Calculated properties

r2SCAN meta-GGA gives YScPt [P-62m] a nearest neighbours (Sc–Pt) of 2.67 Å and a nearest neighbours (Y–Pt) of 2.91 Å. DFT (PBEsol) predicts that Sc3WZn2 [P4/mmm] has a density of states within about 0.4 eV of the Fermi level of 1.100 states/eV per atom and a highest zone-centre vibration of the computed cell of 253.7 cm⁻¹.